First-principles data

crystal & functional & remark & result \\
\hline
InBi(001) [P4/nmm] on top of RuO2(110) [P4_2/mnm] & r²SCAN+rVV10 & - & work of separation 1.21 J/m²; shortest distance across 2.07 Å; contact potential -0.96 eV \\
Ag(001) coating on MgSiN2(010) & r²SCAN+rVV10 & this method failed its lab check & work of separation 0.97 J/m²; work of adhesion (at most twice the metal's surface energy) 0.97 J/m²; contact angle 104 degrees \\
P63/mmc Ti3Al(0001) on P-3m1 Sm2O2S(0001) & r²SCAN+rVV10 & this method failed a lab check: work of separation & work of separation 2.04 J/m² \\
SnTe(100) [Fm-3m] on top of ZrO2(100) [Pca2_1] & r²SCAN+rVV10 & - & work of separation 0.39 J/m²; shortest distance across 2.41 Å; interface dipole -0.18 eV \\
NaBr(110) [Fm-3m] on top of CsS(011) [Immm], fit 2 & r²SCAN+rVV10 & - & work of separation 0.320 J/m²; shortest distance across 2.93 Å; interface dipole 1.40 eV \\
Ag(111) [Fm-3m] on top of Ca2AsI(0001) [R-3m] & r²SCAN+rVV10 & this method failed a lab check: work of separation & work of separation 0.304 J/m² \\
Cu2GeSe3(010) [Cc] on top of HgF2(110) [Fm-3m] & r²SCAN+rVV10 & - & work of separation 1.44 J/m²; shortest distance across 1.81 Å \\
As2Te3(001) [C2/m] on top of Li2ZrF6(10-11) [P-31m] & r²SCAN+rVV10 & - & work of separation 0.16 J/m²; shortest distance across 2.92 Å; interface dipole -0.12 eV \\
P-4m2 AlInAs2(112) [zincblende (110)] on Fm-3m KI(100), fit 2 & r²SCAN+rVV10 & - & work of separation 0.206 J/m²; shortest distance across 3.04 Å; interface dipole 0.732 eV \\
TbNiSb(100) [F-43m] on top of NaMgAs(001) [P4/nmm] & r²SCAN+rVV10 & - & work of separation 1.12 J/m²; shortest distance across 2.48 Å; interface dipole 2.28 eV \\
CaS(100) [Fm-3m] on top of Al2O3(100) [C2/m] & r²SCAN+rVV10 & - & work of separation 0.366 J/m²; shortest distance across 2.94 Å; interface dipole 0.292 eV \\
Re(0001) coating on BeAl2O4(100) & r²SCAN+rVV10 & this method failed a lab check: a work of adhesion's change between two substrates & work of separation 1.67 J/m²; work of adhesion (at most twice the metal's surface energy) 1.67 J/m²; contact angle 119 degrees \\
Zn(0001) [P6_3/mmc] on top of AlGa3N4(010) [Cm] [wurtzite (11-20)] & r²SCAN+rVV10 & this method failed a lab check: work of separation & work of separation 1.15 J/m² \\
YNiBi(110) [F-43m] on top of CuInSe2(110) [I-42d] & r²SCAN+rVV10 & - & work of separation 1.28 J/m²; shortest distance across 2.39 Å; interface dipole -1.11 eV \\
Fe(110) [Im-3m] on top of ZnF2(100) [P4_2/mnm], fit 2 & r²SCAN+rVV10 & this method failed a lab check: work of separation & work of separation 1.58 J/m² \\
CoSi(110) [P2_13] on top of Cu3Au(110) [Pm-3m] & r²SCAN+rVV10 & - & work of separation 2.89 J/m²; shortest distance across 2.26 Å; contact potential 0.55 eV \\
Pd(111) coating on Li3PO4(110) & r²SCAN+rVV10 & this method failed a lab check: a work of adhesion's change between two substrates & work of separation 0.65 J/m²; work of adhesion (at most twice the metal's surface energy) 0.65 J/m²; contact angle 131 degrees \\
CoAl(110) on Ta-ended Ta2N(0001) (ε-Fe2N structure) & r²SCAN+rVV10 & - & work of separation 4.88 J/m²; work of adhesion (at most twice the metal's surface energy) 4.88 J/m²; spacing 2.22 Å \\
Ac(110) [Fm-3m] on top of Ba2CaWO6(112) [I4/m], fit 3 & r²SCAN+rVV10 & this method failed a lab check: work of separation & work of separation 1.83 J/m² \\
InGaSb2(100) [P-4m2] [zincblende (110)] on top of ScNiBi(110) [F-43m] & r²SCAN+rVV10 & - & work of separation 1.86 J/m²; shortest distance across 2.52 Å; interface dipole 0.16 eV \\
LuS(100) [Fm-3m] on top of La2O2Te(102) [I4/mmm] & r²SCAN+rVV10 & this method failed a lab check: work of separation & work of separation 0.662 J/m² \\
ThIr5(10-10) [P6/mmm] on top of W(100) [Im-3m], fit 4 & r²SCAN+rVV10 & - & work of separation 5.91 J/m²; shortest distance across 2.50 Å; contact potential 1.25 eV \\
Na(110) [Im-3m] on top of Nb3Pt(110) [Pm-3n] & r²SCAN+rVV10 & - & work of separation 1.76 J/m²; shortest distance across 2.93 Å; contact potential -1.95 eV \\
CaIn2P2(10-10) [P6_3/mmc] on top of InP(110) [F-43m] & r²SCAN+rVV10 & - & work of separation 0.818 J/m²; shortest distance across 2.54 Å; interface dipole -1.03 eV \\